Calculated properties

## tetragonal YGaN2 (P-4m2, no. 115)
PBEsol on HSE06 bands + spin-orbit coupling results
μe along c at 300 K: 530.1 cm²/Vs
300 K electron mobility, perpendicular to the plane of strain: 530.1 cm²/Vs
p-type carrier mobility at 300 K (orientational average): 38.79 cm²/Vs
hole mobility perpendicular to the c axis at 300 K: 29.07 cm²/Vs
mean mobility of holes parallel to the strained plane at 300 K: 29.07 cm²/Vs

## tetragonal B2NP (I-42d, no. 122)
PBEsol on HSE06 bands + spin-orbit coupling results
remark: doubtful
μe along c at 300 K: 137.7 cm²/Vs
p-type carrier mobility at 300 K (orientational average): 106.4 cm²/Vs
μh,c (300 K): 103.1 cm²/Vs